According to r2SCAN, with a core hole, Cu6Mn9O20 in P-1 (element: O) has an average O 1s binding energy (core-hole method) of 529.75 eV and a largest O 1s core-level shift between any two sites of 0.63 eV.
At the r2SCAN shifted to the HSE06 gap + SOC level, LaBiO2Cl2 in P4mm shows a static index of refraction (electronic only) of 2.20, an electronic part of the relative permittivity (εel) of 4.85, a n(589 nm) of 2.28, a static electronic birefringence of 0.104, a birefringence at a wavelength of 589 nm of 0.117 and an Abbe no. of 19.
At the r²SCAN level, orthorhombic TaNiRhIr in Pmmm shows a N(EF) including spin-orbit coupling of 0.38 per eV per atom and a cohesive energy with SOC of 6.51 eV atom⁻¹.
At the LDA+U level, cubic ScCu2In in Fm-3m (using the GdCu2In cell parameters) shows a near-Fermi-level density of states (DOS, window half-width ≈ 0.2 eV) of 0.406 states/eV per atom and an average Fermi velocity of 5.827 10⁵ m/s.
At the r2SCAN + SOC level, orthorhombic Cu2GeSe3 (remark: The undoped crystal's own electrons and holes change the coefficient by 10 μV/K or more up to 10²¹ per cm³ at 300 K, up to 10²¹ at 600 K and up to 10²¹ at 900 K, and the second set's often at heavier doping and lower temperature too. Those values, of which some even have their sign reversed, hang on the overlap, and on giving electrons and holes the same relaxation time. r2SCAN can close a real gap) shows a S (undoped, 300 K) of 3 μV/K, a S (undoped, 600 K) of -8 μV/K and a S (undoped, 900 K) of -12 μV/K.
At the r²SCAN level, monoclinic RhAgRu6 in P2/m (remark: without LO-TO splitting) shows an ω_max(Γ) of 258 cm^-1.
At the r²SCAN level, YNi4Ge2 in P42/mnm shows an ε1 at 633 nm of -5.8 and an optical dielectric constant (imaginary part, 633 nm) of 18.
According to HSE06, orthorhombic Sn3Pb2Si3 in Amm2 has a lowest optical phonon frequency at Γ (imaginary shown as negative) of 24.81 cm^-1.
According to r²SCAN, trigonal Sc3N2 in P-3m1 has a C11 of 309 GPa, a C12 of 74.5 GPa, a C13 of 44.4 GPa, a C33 of 241 GPa, a C44 of 45.2 GPa and a C14 of -11.8 GPa.
According to HSE06, tetragonal MoPt2Ni in P4/mmm has a volume of 13.9 Å³ per atom.
According to GGA-PBE, cubic ScF3 has an electronic part of the relative permittivity (εel) of 2.23.
At the r2SCAN+rVV10 level, Tl4NpS4 in C2/m shows a local magnetic moment on Np of 2.94 μ_B.
According to r²SCAN, triclinic Na3Th(PO4)(P2O7) in P-1 has a C45 of 7.0 GPa, a C46 of 0.6 GPa and a C56 of 0.6 GPa.
At the r2SCAN+rVV10 level, amorphous Sn43In28Zn17Ga12 oxide (remark: a learned potential made the glass) shows a density of 6.388 g/cm3, a Young's modulus E of 113.229 GPa, an average cation CN of 5.327, a mean bond length of 2.063 Å and a per-atom formation energy of -1.760 eV atom⁻¹.
At the r²SCAN level, HfZr2TaN4 in P2/m shows a N(EF) including spin-orbit coupling of 0.34 per eV per atom and a cohesive energy with SOC of 7.18 eV atom⁻¹.
At the r2SCAN+U+rVV10 level, CrI3 in C2/m shows an rms displacement of Cr along the a axis at 298 K of 0.107 Å, an rms vibrational amplitude of Cr in the b direction at 298 K of 0.106 Å, a √⟨u_c²⟩ of Cr at 298 K of 0.122 Å, an rms displacement of I along the a axis at 298 K of 0.128 Å, an rms vibrational amplitude of I in the b direction at 298 K of 0.128 Å and a √⟨u_c²⟩ of I at 298 K of 0.136 Å.